PET-OMat-S (machine-learned potential) run on CdZnSeTe in R3m finished: unit cell volume (hexagonal axes) = 356.5 Å³, number of formula units Z = 3
r²SCAN+U run on K2Ni2C6O15 in R-3c finished: unit cell volume (hexagonal axes, 150 atoms) = 1803 Å³
DFT (r2SCAN) run on intermetallic Sr2AlInSn2 in P6_3mc finished: unit cell volume = 362.7 Å³, number of atoms in the cell = 12
DFT (PBEsol) run on rhodium dioxide in P4_2/mnm finished: unit cell volume (6 atoms) = 61.41 Å³
DFT (r2SCAN) run on magnesium rhodium boride (MgRh4B4) in P4_2/nmc finished: unit cell volume (18 atoms) = 201.1 Å³, volume per atom = 11.17 Å³
PET-OMAD-S (machine-learned potential) run on In2GaN2Sb in P3m1 finished: unit cell volume (6 atoms) = 111.4 Å³
r²SCAN+rVV10 run on barium samarium indium selenide (Ba2SmInSe5) in Cmc2_1 finished: unit cell volume = 1084 Å³, number of atoms in the cell = 36, volume per atom = 30.11 Å³
DFT (PBEsol) run on gold indium oxide (AuInO2) in P6_3/mmc finished: unit cell volume (8 atoms) = 117.3 Å³
DFT (r2SCAN) run on scandium titanium nitride (ScTi9N9) in P-1 finished: unit cell volume = 192.5 Å³, number of formula units Z = 1
PET-OMat-S (machine-learned potential) run on FePd3Cu3Al in P-4m2 finished: unit cell volume = 108.2 Å³, number of formula units Z = 1, volume per atom = 13.53 Å³
r²SCAN+rVV10 run on lead platinum selenide (PbPtSe3) in R-3 finished: unit cell volume (hexagonal axes) = 774.3 Å³, number of atoms in the cell = 30
DFT (PBEsol) run on beta-tridymite silica in P6_3/mmc finished: unit cell volume = 205.5 Å³, number of formula units Z = 4, volume per atom = 17.12 Å³
DFT (PBEsol) run on RbMgCrBr6 in P312 finished: unit cell volume (9 atoms) = 294.3 Å³, volume per atom = 32.70 Å³
DFT (r2SCAN) run on intermetallic LuNiAl4 in Cmcm finished: unit cell volume (24 atoms) = 396.2 Å³
sX-LDA run on lithium cadmium aluminum selenide (LiCd2AlSe4) in I-4 finished: unit cell volume (16 atoms) = 392.7 Å³
DFT (PBE) run on ilmenite-type ZnGeO3 in R-3 finished: unit cell volume (hexagonal axes) = 310.4 Å³, number of atoms in the cell = 30
PET-OMAD-S (machine-learned potential) run on AuHg3 in Pm-3m finished: unit cell volume = 81.47 Å³, number of formula units Z = 1
MACE-MPA-0 (machine-learned potential) run on zirconium titanium silicide (Zr2Ti3Si4) in P2_1/c finished: unit cell volume = 294.6 Å³, number of formula units Z = 2
optB88-vdW run on Ti2CS MAX phase finished: unit cell volume = 100.2 Å³, number of atoms in the cell = 8
PET-MAD-S 1.6 (machine-learned potential) run on In2Ga2P3As in Pmm2 finished: unit cell volume = 188.1 Å³, number of atoms in the cell = 8, volume per atom = 23.52 Å³
DFT (PBEsol) run on SnSiC2 in P3m1 finished: unit cell volume = 104.5 Å³, number of formula units Z = 2
PET-OMat-S (machine-learned potential) run on CaMn2C2 in Fddd finished: unit cell volume = 467.0 Å³, number of atoms in the cell = 40
r²SCAN+rVV10 run on Mg6SbAsN2 in Pmma finished: unit cell volume = 310.6 Å³, number of formula units Z = 2
SG4 run on hafnium tantalum silicide (HfTaSi) in Pnma finished: unit cell volume = 206.8 Å³, number of formula units Z = 4
GFN1-xTB (tight binding) run on titanium niobium carbide (Ti7NbC4) in R3m finished: unit cell volume (hexagonal axes, 36 atoms) = 430.9 Å³
r²SCAN+U run on calcite-type strontium carbonate finished: unit cell volume (hexagonal axes, Z = 6) = 432.0 Å³, volume per atom = 14.40 Å³
DFT (PBEsol) run on intermetallic Be12V in I4/mmm finished: unit cell volume (26 atoms) = 216.1 Å³
revTPSS run on intermetallic TiTa2Cr in P4/mmm finished: unit cell volume = 63.08 Å³, number of formula units Z = 1
DFT (r2SCAN) run on ZnAlPS in R3 finished: unit cell volume (hexagonal axes) = 818.3 Å³, number of formula units Z = 9
r²SCAN+D4 run on ScOI in C2/m finished: unit cell volume (24 atoms) = 540.7 Å³
DFT (r2SCAN) run on NpPu2N3 in Immm finished: unit cell volume = 182.4 Å³, number of atoms in the cell = 12
DFT (r2SCAN) run on MgZnGe2P4 in I-4 finished: unit cell volume = 335.8 Å³, number of atoms in the cell = 16, volume per atom = 20.99 Å³